{"compound": "Cs2AgTaTe4", "space_group": "C2, monoclinic", "method": "r²SCAN+rVV10", "ρ [g/cc]": 5.47, "energy above the lowest-energy combination of other phases [meV/atom]": -11, "atomization energy per atom [eV per atom]": 3.65}
{"compound": "NpRh2Ge2(100) surface", "space_group": "I4/mmm, tetragonal", "system": "6.1 Å slab", "method": "PBEsol", "surface energy σ [J/m²]": 1.85}
{"compound": "Cu3AsS4", "space_group": "P-43m, cubic", "method": "r2SCAN", "rms atomic displacement of copper per Cartesian direction at 0 K [Å]": 0.052, "rms atomic displacement of arsenic per Cartesian direction at 0 K [Å]": 0.041, "rms atomic displacement of sulfur per Cartesian direction at 0 K [Å]": 0.052}
{"compound": "Tl2CuPa2S6", "space_group": "C2/m, monoclinic", "method": "HSE06", "theoretical E_g^dir [eV]": 0.99}
{"compound": "Tl2ZrF6", "space_group": "P-3m1, trigonal", "system": "pressurized to 5 GPa", "method": "HSE06+BSE", "lowest direct exciton binding energy [eV]": 0.819, "E_opt (first bright exciton) [eV]": 5.255, "n(589 nm) with excitonic effects": 1.994}
{"compound": "Pt3In2", "space_group": "P6_3/mmc, hexagonal", "system": "neutral Pt vacancy defect, Pt-rich conditions", "method": "r2SCAN", "formation enthalpy [eV]": 1.51}
{"compound": "GdAl3C3", "space_group": "P63/mmc", "system": "neutral C vacancy (3-fold site), 42-atom cell", "method": "PBEsol", "average displacement of first-nearest-neighbor atoms away from the defect site [Å]": 0.209, "maximum host-atom displacement [Å]": 0.276}
{"compound": "antiperovskite Co3PdN", "method": "r2SCAN", "softest optical mode frequency at q = 0 (negative if unstable) [cm-1]": 138.2}